First-principles data

We ran r2SCAN meta-GGA on zeolite ABW-type LiZnAsO₄·H₂O and found that its specific heat at constant volume at 298 K is 0.713 J g⁻¹ K⁻¹.
When Ca₂SiS₄ (space group Pnma, #62) is calculated with r2SCAN meta-GGA, the D_calc is 2.28 g/cm^3, the energy relative to competing phases is -41 meV/atom and the cohesion energy is 4.71 eV atom⁻¹.